First-principles data

At the DFT (r2SCAN) level, SnCaSe2 [R-3m, no. 166] shows an entropy at 298.15 K of 169.88 J/(mol K).
According to DFT-PBEsol, D022 titanium trialuminide (TiAl3) [I4/mmm, no. 139] has an entropy at 298.15 K of 89.44 J/(mol K). In the lab, it shows a standard entropy of 94.6 J/(mol K) (γ, 298 K).
According to PET-OMAD-S (machine-learned potential), Co3IrSi4 [R3, no. 146] has an entropy at 298.15 K of 184.80 J/(mol K).
At the DFT-PBEsol level, Zr2S [P-3m1, no. 164] shows an entropy at 298.15 K of 87.00 J/(mol K).
At the DFT-PBEsol level, Ir2Pt [P-3m1, no. 164] shows an entropy at 298.15 K of 111.63 J/(mol K).
At the DFT (r2SCAN) level, InAl2SbAs2 [P3m1] shows an entropy at 298.15 K of 195.30 J/(mol K).
According to DFT-PBEsol, Sn2PbS3 [P-3m1, no. 164] has an entropy at 298.15 K of 258.84 J/(mol K).
According to PET-OMAD-S (machine-learned potential), InSiCN [P3m1, no. 156] has an entropy at 298.15 K of 62.40 J/(mol K).